Calculated properties

Q: What does MACE-MPA-0 (machine-learned potential) give for Co₂Ni₃ [No. 12]?
A: The conventional cell volume (10 atoms) is 109.6 Å³.

Task: estimate the DFT (PBEsol) result for ordered Ba₀.₅Sr₀.₅PdTe [No. 7].
Answer: cell volume 328.8 Å³ and number of atoms in the cell 12

Task: estimate the PET-OMAD-S (machine-learned potential) result for Mg₄Sb₂N [No. 139].
Answer: unit cell volume 270.8 Å³ and number of formula units Z 2

Q: What does r2SCAN meta-GGA give for t-hafnium(IV) oxide?
A: The unit cell volume is 66.55 Å³, the number of atoms in the cell is 6 and the volume per atom is 11.09 Å³.

Q: What does r2SCAN meta-GGA give for YCo₄B₄ [No. 137]?
A: The unit cell volume (18 atoms) is 172.8 Å³.

Q: What does r²SCAN+rVV10 give for MgAl₂Te₄ [No. 166]?
A: The cell volume (hexagonal axes, Z = 3) is 649.7 Å³.

Task: estimate the r²SCAN+U result for Cr3BO6 [Pnma].
Answer: conventional cell volume 368.0 Å³ and number of formula units Z 4

Task: estimate the DFT (PBEsol) result for Y₃GeS₂ [No. 15].
Answer: unit-cell volume 523.3 Å³ and number of atoms in the cell 24